formula & space group & case & method & remark & result & lab value \\
\hline
monoclinic Rb2Fe2US4 & C2/m, No. 12 & - & HSE & - & calculated single-spin-channel band gap 2.70 eV & - \\
γ-Fe$_{2}$WO$_{6}$ & - & temperature: 300, mass of: W, mass: 55.9 & Boltzmann equation in r2SCAN+U, with W's mass set to 55.9 & - & mean relative phonon linewidth at 300 K (BTE, r2SCAN+U, one element's mass changed) 2.70 %; interband tunnelling share of the lattice thermal conductivity at 300 K (Boltzmann equation, r²SCAN+U, modified mass for one element) 14.98 %; 4ph share of the total scattering rate of heat-carrying phonons at 300 K (r2SCAN+U phonon BTE, mass substitution on one element) 5.8 %; mean free path above which phonons carry half of the heat at 300 K (Boltzmann transport equation, r²SCAN+U, altered mass for one element) 34.6 nm & - \\
famatinite-type Cu$_{3}$AsSe$_{4}$ & - & uniaxial [001] strain of -0.8% & HISS & - & volume per atom 21.4 Å³/atom & - \\
CuAlSeS & I212121 & electrons & HSE06 + spin-orbit coupling & - & S (600 K, doping 1e+18 cm⁻³) -411 μV K⁻¹; S (600 K, doping 1e+19 cm⁻³) -225 μV K⁻¹; S (600 K, doping 1e+20 cm⁻³) -107 μV K⁻¹ & - \\
olivine-type Tm$_{2}$ZnS$_{4}$ & - & using the r²SCAN-relaxed structure & G₀W₀@HSE06 & 4f levels left out & calculated E$_{gap}$ 4.25 eV & band gap 3.6 eV (olivine type) \\
La2MgSiO6 & R-3 & at 600 K & r²SCAN & - & upper cut-off frequency enclosing 50% of the integrated spectral thermal conductivity κ(ω) for 100 nm grains 150 1/cm; upper cut-off frequency enclosing 90% of the integrated spectral thermal conductivity κ(ω) for 100 nm grains 551 1/cm & - \\
MnWO4 & P2/c & - & r²SCAN & - & calculated minimum direct band gap 1.96 eV & - \\
MgZn$_{3}$SeTe$_{3}$ & P3m1 & in the unit cell of MgCd$_{3}$SeTe$_{3}$ & M06-SX & - & average electron effective mass 0.12 m_e & - \\